Calculated properties

r²SCAN predicts that orthorhombic GaLaCaO$_{4}$ (Pnma, no. 62) has a mean electron effective mass of 0.50 electron masses.